Computed values

* CoSnTeO6 (P-31c), (0001) surface, ending in half a plane of Co over 3 O: r2SCAN+U mean of the two principal surface stresses (tension positive) -2.2 N/m
* yttrium monochloride (R3̄m): hybrid DFT (HSE06) atomic volume 31.2 A^3/atom
* Hf₂O₇Sr₃ (Ccce): DFT (r2SCAN) (remark: has imaginary modes) most negative phonon frequency -77 cm^-1, ω_max 822 cm^-1
* LaAu3Ga3 (Pmmn): DFT (r2SCAN) L* value 79, a* coordinate in CIELAB color space 3, color parameter b* -1, CIELAB chroma C* 3